First-principles data

r2SCAN gives MgCrRh2 in P4/mmm an energy above hull of 27 meV/atom, a cohesive energy of 4.32 eV/atom, a states at Fermi level of 0.76 per eV per atom, an unenhanced Sommerfeld coefficient of 7.20 mJ/(mol K²) and a density of 8.28 g/cm³.
r2SCAN predicts that tetragonal AgPdHf in I4mm has an energy above hull of 15 meV/atom, a cohesive energy of 4.92 eV/atom, a states at Fermi level of 0.35 per eV per atom, an unenhanced Sommerfeld coefficient of 2.46 mJ/(mol K²), a density of 12.38 g/cm³ and a formation energy with spin-orbit coupling of -0.480 eV/atom.
r2SCAN gives orthorhombic ZnPd3Ni2 in Cmmm an energy above hull of 76 meV/atom, a cohesive energy of 4.02 eV/atom, a states at Fermi level of 0.53 per eV per atom, an unenhanced Sommerfeld coefficient of 7.50 mJ/(mol K²) and a density of 10.43 g/cm³.
r2SCAN gives monoclinic Pu2NpCa3N6 in C2/m an energy above hull of 0.0 meV/atom, a cohesive energy of 5.30 eV/atom, a states at Fermi level of 0.10 per eV per atom, an unenhanced Sommerfeld coefficient of 2.9 mJ/(mol K²), a density of 8.50 g/cm³ and a formation energy with spin-orbit coupling of -1.495 eV/atom.
r2SCAN predicts that hexagonal SnAgLa in P-6m2 has an energy above hull of 74 meV/atom, a cohesive energy of 4.00 eV/atom, a states at Fermi level of 0.71 per eV per atom, an unenhanced Sommerfeld coefficient of 5.01 mJ/(mol K²), a density of 7.55 g/cm³ and a formation energy with spin-orbit coupling of -0.650 eV/atom.
r2SCAN predicts that monoclinic RuEuGeSi in P2_1/m has an energy above hull of 0.0 meV/atom, a cohesive energy of 5.03 eV/atom, a states at Fermi level of 0.62 per eV per atom, an unenhanced Sommerfeld coefficient of 5.84 mJ/(mol K²) and a density of 7.70 g/cm³.
r2SCAN predicts that tetragonal GaRu2CaP in I4mm has an energy above hull of 0.0 meV/atom, a cohesive energy of 4.94 eV/atom, a states at Fermi level of 0.34 per eV per atom, an unenhanced Sommerfeld coefficient of 4.00 mJ/(mol K²) and a density of 6.69 g/cm³.
r2SCAN predicts that monoclinic Al5Ga5Ag2 in C2/m has an energy above hull of 132 meV/atom, a cohesive energy of 3.04 eV/atom, a states at Fermi level of 0.31 per eV per atom, an unenhanced Sommerfeld coefficient of 8.9 mJ/(mol K²) and a density of 5.57 g/cm³.
r2SCAN predicts that SmIrIn2 in Cmcm (remark: 4f levels left out) has an energy above hull of 0.0 meV/atom, a states at Fermi level of 0.58 per eV per atom, an unenhanced Sommerfeld coefficient of 5.44 mJ/(mol K²), a density of 10.63 g/cm³ and a formation energy with spin-orbit coupling of -0.681 eV/atom.
r2SCAN predicts that Ba2Pd3In in R-3m has an energy above hull of 75 meV/atom, a cohesive energy of 3.72 eV/atom, a states at Fermi level of 0.64 per eV per atom, an unenhanced Sommerfeld coefficient of 9.00 mJ/(mol K²) and a density of 8.28 g/cm³.
r2SCAN gives orthorhombic GaFe14Ge in Cmmm an energy above hull of 28 meV/atom, a cohesive energy of 4.54 eV/atom, a states at Fermi level of 0.53 per eV per atom, an unenhanced Sommerfeld coefficient of 20.0 mJ/(mol K²) and a density of 8.02 g/cm³.
r2SCAN gives cubic Cu3Ti3O in Fd-3m an energy above hull of 5 meV/atom, a cohesive energy of 4.99 eV/atom, a states at Fermi level of 0.61 per eV per atom, an unenhanced Sommerfeld coefficient of 10.15 mJ/(mol K²) and a density of 6.68 g/cm³.
r2SCAN predicts that La3Ag3In in C2/m has an energy above hull of 75 meV/atom, a cohesive energy of 3.58 eV/atom, a states at Fermi level of 1.00 per eV per atom, an unenhanced Sommerfeld coefficient of 16.52 mJ/(mol K²) and a density of 7.21 g/cm³.
r2SCAN predicts that Co5Al6 in Immm has an energy above hull of 47 meV/atom, a cohesive energy of 4.57 eV/atom, a states at Fermi level of 0.31 per eV per atom, an unenhanced Sommerfeld coefficient of 8.1 mJ/(mol K²) and a density of 5.65 g/cm³.
r2SCAN gives tetragonal ZnAu2Pd9 in P4/mmm an energy above hull of 7 meV/atom, a cohesive energy of 3.92 eV/atom, a states at Fermi level of 1.09 per eV per atom, an unenhanced Sommerfeld coefficient of 30.7 mJ/(mol K²), a density of 12.91 g/cm³ and a formation energy with spin-orbit coupling of -0.158 eV/atom.
r2SCAN gives monoclinic Zr4CSe5 in C2/m an energy above hull of 60 meV/atom, a cohesive energy of 5.74 eV/atom, a states at Fermi level of 0.35 per eV per atom, an unenhanced Sommerfeld coefficient of 8.3 mJ/(mol K²) and a density of 5.96 g/cm³.
r2SCAN predicts that monoclinic Ga9Pd3Yb2 in C2/c has an energy above hull of 0.0 meV/atom, a cohesive energy of 3.62 eV/atom, a states at Fermi level of 0.19 per eV per atom, an unenhanced Sommerfeld coefficient of 6.4 mJ/(mol K²), a density of 9.09 g/cm³ and a formation energy with spin-orbit coupling of -0.630 eV/atom.
r2SCAN predicts that V2Ru5As in Pbam has an energy above hull of 0.0 meV/atom, a cohesive energy of 5.76 eV/atom, a states at Fermi level of 0.37 per eV per atom, an unenhanced Sommerfeld coefficient of 6.96 mJ/(mol K²) and a density of 10.53 g/cm³.
r2SCAN gives tetragonal SnGaZn2Sr in I4mm an energy above hull of 11 meV/atom, a cohesive energy of 2.58 eV/atom, a states at Fermi level of 0.23 per eV per atom, an unenhanced Sommerfeld coefficient of 2.75 mJ/(mol K²), a density of 6.10 g/cm³ and a formation energy with spin-orbit coupling of -0.416 eV/atom.
r2SCAN predicts that tetragonal Al4Ga3AgCa2 in P-4m2 has an energy above hull of 24 meV/atom, a cohesive energy of 3.36 eV/atom, a states at Fermi level of 0.21 per eV per atom, an unenhanced Sommerfeld coefficient of 4.8 mJ/(mol K²) and a density of 4.20 g/cm³.
r2SCAN predicts that monoclinic Au4PdTi in C2/m has an energy above hull of 44 meV/atom, a cohesive energy of 4.03 eV/atom, a states at Fermi level of 0.44 per eV per atom, an unenhanced Sommerfeld coefficient of 6.18 mJ/(mol K²), a density of 15.74 g/cm³ and a formation energy with spin-orbit coupling of -0.305 eV/atom.
r2SCAN predicts that Ti2PtIn in P4/mmm has an energy above hull of 52 meV/atom, a cohesive energy of 4.97 eV/atom, a states at Fermi level of 0.56 per eV per atom, an unenhanced Sommerfeld coefficient of 5.28 mJ/(mol K²), a density of 9.84 g/cm³ and a formation energy with spin-orbit coupling of -0.606 eV/atom.
r2SCAN predicts that CaPd4Al6 in P-6m2 has an energy above hull of 56 meV/atom, a cohesive energy of 4.39 eV/atom, a states at Fermi level of 0.31 per eV per atom, an unenhanced Sommerfeld coefficient of 8.0 mJ/(mol K²) and a density of 5.65 g/cm³.
r2SCAN predicts that orthorhombic AlFe2VB4 in Pmmm has an energy above hull of 3 meV/atom, a cohesive energy of 5.78 eV/atom, a states at Fermi level of 0.21 per eV per atom, an unenhanced Sommerfeld coefficient of 4.00 mJ/(mol K²) and a density of 5.63 g/cm³.